Simulation summary

1. Y₄Al₂O (I4/mmm, No. 139): r2SCAN+rVV10 work of adhesion to Al(111) by r2SCAN+rVV10 1.96 J/m², energy of the interface with Al(111) by r2SCAN+rVV10 0.03 J/m², wetting ratio with Al(111) by r2SCAN+rVV10 0.895